Simulation summary

DFT (PBEsol) gives InAl2Sb2As [Imm2, #44] a unit cell volume (12 atoms) of 344.8 Å³.
DFT (PBEsol) gives ZnSb2 [P21/c, #14] a unit cell volume (Z = 8) of 729.2 Å³.